Hf<sub>2</sub>SbTe<sub>2</sub> [R-3m], 121Sb Mössbauer resonance by r2SCAN+rVV10 → Sb isomer shift relative to InSb 1.90 mm/s, signed quadrupole coupling constant (QCC) of Sb 1.23 mm/s, electric field gradient V<sub>zz</sub> at Sb -2.80 ×10²¹ V/m², Sb-site field-gradient asymmetry parameter 0.00
Sr<sub>2</sub>GaSbSe<sub>5</sub> [Cmc2<sub>1</sub>], 121Sb Mössbauer resonance by r2SCAN+rVV10 → Sb isomer shift relative to InSb -7.61 mm/s, signed quadrupole coupling constant (QCC) of Sb 4.40 mm/s, electric field gradient V<sub>zz</sub> at Sb -10.0 ×10²¹ V/m², Sb-site field-gradient asymmetry parameter 0.07
RaSr2Sb2 [P-3m1], 121Sb Mössbauer spectrum by r2SCAN+rVV10 → Sb isomer shift relative to InSb 1.32 mm/s, signed quadrupole coupling constant (QCC) of Sb -0.86 mm/s, electric field gradient V<sub>zz</sub> at Sb 1.97 ×10²¹ V/m², Sb-site field-gradient asymmetry parameter 0.00
Ni<sub>6</sub>Pt<sub>2</sub>Sb [P-1], 121Sb Mössbauer resonance by r²SCAN → Sb isomer shift relative to InSb 3.23 mm/s, signed quadrupole coupling constant (QCC) of Sb 3.17 mm/s, electric field gradient V<sub>zz</sub> at Sb -7.23 ×10²¹ V/m², Sb-site field-gradient asymmetry parameter 0.77
Pd<sub>4</sub>InSb [Pnma], 121Sb Mössbauer resonance by r²SCAN → Sb isomer shift relative to InSb 1.27 mm/s, signed quadrupole coupling constant (QCC) of Sb -5.61 mm/s, electric field gradient V<sub>zz</sub> at Sb 12.8 ×10²¹ V/m², Sb-site field-gradient asymmetry parameter 0.62
KLiSb<sub>2</sub>S<sub>4</sub> [Cmcm], 121Sb Mössbauer resonance by r²SCAN → Sb isomer shift relative to InSb -8.22 mm/s, signed quadrupole coupling constant (QCC) of Sb -0.62 mm/s, electric field gradient V<sub>zz</sub> at Sb 1.42 ×10²¹ V/m², Sb-site field-gradient asymmetry parameter 0.58
Ge2SbTe4 [C2/m], 121Sb Mössbauer spectrum by r2SCAN+rVV10 → Sb isomer shift relative to InSb -5.35 mm/s, signed quadrupole coupling constant (QCC) of Sb -2.30 mm/s, electric field gradient V<sub>zz</sub> at Sb 5.24 ×10²¹ V/m², Sb-site field-gradient asymmetry parameter 0.82
Cs<sub>2</sub>RbAg<sub>3</sub>Sb<sub>2</sub> [R-3m], 121Sb Mössbauer resonance by r2SCAN+rVV10 → Sb isomer shift relative to InSb 0.80 mm/s, signed quadrupole coupling constant (QCC) of Sb -2.13 mm/s, electric field gradient V<sub>zz</sub> at Sb 4.86 ×10²¹ V/m², Sb-site field-gradient asymmetry parameter 0.00
ZnInSbF<sub>6</sub> [P3], 121Sb Mössbauer resonance by r2SCAN+rVV10 → Sb isomer shift relative to InSb -8.11 mm/s, signed quadrupole coupling constant (QCC) of Sb 11.04 mm/s, electric field gradient V<sub>zz</sub> at Sb -25.2 ×10²¹ V/m², Sb-site field-gradient asymmetry parameter 0.00
La<sub>2</sub>Pt<sub>6</sub>Sb [C2/m], 121Sb Mössbauer resonance by r²SCAN → Sb isomer shift relative to InSb 2.81 mm/s, signed quadrupole coupling constant (QCC) of Sb -1.39 mm/s, electric field gradient V<sub>zz</sub> at Sb 3.17 ×10²¹ V/m², Sb-site field-gradient asymmetry parameter 0.45
HfZrSbP [P6<sub>3</sub>mc], 121Sb Mössbauer resonance by r²SCAN → Sb isomer shift relative to InSb 1.44 mm/s, signed quadrupole coupling constant (QCC) of Sb 1.82 mm/s, electric field gradient V<sub>zz</sub> at Sb -4.14 ×10²¹ V/m², Sb-site field-gradient asymmetry parameter 0.00
Pd<sub>8</sub>Si<sub>2</sub>Sb [C2/m], 121Sb Mössbauer resonance by r²SCAN → Sb isomer shift relative to InSb 1.23 mm/s, signed quadrupole coupling constant (QCC) of Sb 4.73 mm/s, electric field gradient V<sub>zz</sub> at Sb -10.8 ×10²¹ V/m², Sb-site field-gradient asymmetry parameter 0.86
Ca2LaSb2 [P-3m1], 121Sb Mössbauer spectrum by r2SCAN+rVV10 → Sb isomer shift relative to InSb 1.51 mm/s, signed quadrupole coupling constant (QCC) of Sb -1.27 mm/s, electric field gradient V<sub>zz</sub> at Sb 2.89 ×10²¹ V/m², Sb-site field-gradient asymmetry parameter 0.00
Sr<sub>2</sub>LaSbO<sub>6</sub> [P2<sub>1</sub>/c], 121Sb Mössbauer resonance by r²SCAN → Sb isomer shift relative to InSb 8.03 mm/s, signed quadrupole coupling constant (QCC) of Sb -0.56 mm/s, electric field gradient V<sub>zz</sub> at Sb 1.28 ×10²¹ V/m², Sb-site field-gradient asymmetry parameter 0.91
Ba<sub>2</sub>NdSbO<sub>6</sub> [R-3], 121Sb Mössbauer resonance by r²SCAN → Sb isomer shift relative to InSb 8.21 mm/s, signed quadrupole coupling constant (QCC) of Sb -0.08 mm/s, electric field gradient V<sub>zz</sub> at Sb 0.191 ×10²¹ V/m², Sb-site field-gradient asymmetry parameter 0.00
Y<sub>4</sub>SbTe<sub>7</sub> [P-4m2], 121Sb Mössbauer resonance by r2SCAN+rVV10 → Sb isomer shift relative to InSb -1.96 mm/s, signed quadrupole coupling constant (QCC) of Sb 17.73 mm/s, electric field gradient V<sub>zz</sub> at Sb -40.4 ×10²¹ V/m², Sb-site field-gradient asymmetry parameter 0.00
Ca3SbP [C2/m], 121Sb Mössbauer spectrum by r2SCAN+rVV10 → Sb isomer shift relative to InSb 1.55 mm/s, signed quadrupole coupling constant (QCC) of Sb -1.37 mm/s, electric field gradient V<sub>zz</sub> at Sb 3.13 ×10²¹ V/m², Sb-site field-gradient asymmetry parameter 0.54
Ag<sub>2</sub>SbTeS<sub>4</sub> [C2/c], 121Sb Mössbauer resonance by r²SCAN → Sb isomer shift relative to InSb -7.83 mm/s, signed quadrupole coupling constant (QCC) of Sb -1.08 mm/s, electric field gradient V<sub>zz</sub> at Sb 2.46 ×10²¹ V/m², Sb-site field-gradient asymmetry parameter 0.76
Sr<sub>4</sub>AuSb<sub>2</sub> [R-3m], 121Sb Mössbauer resonance by r2SCAN+rVV10 → Sb isomer shift relative to InSb 1.27 mm/s, signed quadrupole coupling constant (QCC) of Sb -0.13 mm/s, electric field gradient V<sub>zz</sub> at Sb 0.30 ×10²¹ V/m², Sb-site field-gradient asymmetry parameter 0.00
Ag5SbSe5 [C2/m], 121Sb Mössbauer spectrum by r²SCAN → Sb isomer shift relative to InSb -4.99 mm/s, signed quadrupole coupling constant (QCC) of Sb -2.12 mm/s, electric field gradient V<sub>zz</sub> at Sb 4.84 ×10²¹ V/m², Sb-site field-gradient asymmetry parameter 0.85
Yb<sub>3</sub>SbBr<sub>3</sub> [Pm-3m], 121Sb Mössbauer resonance by r2SCAN+rVV10 → Sb isomer shift relative to InSb 1.90 mm/s, signed quadrupole coupling constant (QCC) of Sb 0.00 mm/s
KCd<sub>2</sub>SbBr<sub>8</sub> [P2/m], 121Sb Mössbauer resonance by r2SCAN+rVV10 → Sb isomer shift relative to InSb -9.45 mm/s, signed quadrupole coupling constant (QCC) of Sb -2.71 mm/s, electric field gradient V<sub>zz</sub> at Sb 6.19 ×10²¹ V/m², Sb-site field-gradient asymmetry parameter 0.05
YZrSb [I4/mmm], 121Sb Mössbauer resonance by r2SCAN+rVV10 → Sb isomer shift relative to InSb 2.13 mm/s, signed quadrupole coupling constant (QCC) of Sb -1.00 mm/s, electric field gradient V<sub>zz</sub> at Sb 2.29 ×10²¹ V/m², Sb-site field-gradient asymmetry parameter 0.00
Ba<sub>8</sub>SrSb<sub>6</sub> [R-3], 121Sb Mössbauer resonance by r2SCAN+rVV10 → Sb isomer shift relative to InSb 1.10 mm/s, signed quadrupole coupling constant (QCC) of Sb -1.23 mm/s, electric field gradient V<sub>zz</sub> at Sb 2.80 ×10²¹ V/m², Sb-site field-gradient asymmetry parameter 0.23